First-principles data

Task: estimate the r²SCAN+U result for Sr3Fe3TaSi2O14 (P321).
Answer: paramagnetic Curie–Weiss temperature -128 K

Q: What does r²SCAN give for Ag2BaBS4 (I-42m)?
A: The elastic stiffness C11 is 109 GPa, the elastic stiffness C12 is 63.3 GPa, the elastic stiffness C13 is 43.9 GPa, the elastic stiffness C33 is 71.9 GPa and the elastic stiffness C44 is 23.0 GPa.

Q: What does r²SCAN give for the (10-13) surface of Pd3Ti (P63/mmc)?
A: The electron work function is 4.6 eV.

Task: estimate the r²SCAN with spin–orbit coupling result for p-type conduction in D022 Al3Ta (I4/mmm) (remark: The undoped crystal's own electrons and holes change the coefficient by 10 μV/K or more up to 10²¹ per cm³ at 300 K, up to 10²¹ at 600 K and up to 10²¹ at 900 K, and the second set's often at heavier doping and lower temperature too. Those values, of which some even have their sign reversed, hang on the overlap, and on giving electrons and holes the same relaxation time. HSE06 gives these bands no gap).
Answer: maximum power factor per unit relaxation time (PF/τ) at room temperature 8.0 ×10¹⁰ W/(m K² s), maximum power factor per unit relaxation time (PF/τ) at 600 K 12 ×10¹⁰ W/(m K² s) and maximum power factor per unit relaxation time (PF/τ) at 900 K 13 ×10¹⁰ W/(m K² s)

Task: estimate the MPB, on r²SCAN with the gap of HSE06 result for Ti2Hf3SiO12 (I41/a).
Answer: shortest wavelength with anomalous dispersion in a waveguide 555 nm

Q: What does PBEsol give for Ga2CdPtBa (I-4m2) (-2.25% uniaxial deformation along [110])?
A: The atomic volume is 22 A^3/atom.

Task: estimate the r²SCAN+rVV10 result for Mo2C(010) on Nb3Au(110).
Answer: interfacial work of separation 5.12 J/m^2, minimum interfacial distance 2.14 Å and contact potential V_c 0.168 eV

Task: estimate the r²SCAN+rVV10 with HSE06 band edges result for a substitutional sulfur impurity at the arsenic site (SAs) in RbGe3As3 (Pnma) (4c position, (x, y, z) = (0.12, 0.25, 0.42), growth chemical potentials minimizing the defect's E_form).
Answer: midgap formation energy 1.21 eV